Simulation summary

ordered AgIn₀.₅Al₀.₅TeSe (space group P1) was studied in DFT (PBEsol), where its formation energy per atom equals -0.36 eV atom⁻¹.
Within DFT (r2SCAN), YRh₂Al₁₀ (space group Cmcm) is found to have a number of 4d electrons per yttrium atom in filled states of 2.3, a mean energy of the filled yttrium 4d states measured from the Fermi level of -2.81 eV, a number of 4d electrons per rhodium atom in filled states of 8.5, a mean energy of the filled rhodium 4d states measured from the Fermi level of -3.86 eV, a number of 3p electrons per aluminum atom in filled states of 2.1 and a mean energy of the filled aluminum 3p states measured from the Fermi level of -4.47 eV.
Within DFT (r2SCAN), Y₃MnFe₈ (space group R3m) is found to have a DOS at the Fermi level of 1.09 per eV per atom.
Within DFT (r2SCAN), MgZr₃Co₈ (space group R3m) is found to have a maximum ρλ over the transport axes of 17.8 ×10⁻¹⁶ Ω m² and a current spin polarisation P of 49 %.
Within hybrid DFT (HSE06), scheelite sodium rhenate(VII) is found to have a net magnetization of 0.00 μ_B/atom.
Within DFT (r2SCAN), Mg₃Al₁₄O₂₄ (space group Cm) (remark: signs depend on the cell's orientation) is found to have a piezoelectric stress coefficient e31 of 0.12 C/m2, a piezoelectric stress coefficient e32 of -0.10 C/m2, a piezoelectric stress coefficient e33 of 0.20 C/m2 and a piezoelectric stress coefficient e35 of 0.05 C/m2.
BaNbRhAs₂ (space group I4̄m2) was studied in DFT (r2SCAN), where its number of 4s electrons per arsenic atom in filled states equals 1.6, its mean energy of the filled arsenic 4s states measured from the Fermi level equals -11.63 eV, its number of 4p electrons per arsenic atom in filled states equals 4.0 and its mean energy of the filled arsenic 4p states measured from the Fermi level equals -3.79 eV.
Ca₄Ni₃Cu (space group Pmm2) was studied in DFT (r2SCAN), where its L* equals 76, its a* value equals -1, its b* equals -1 and its C*ab equals 2.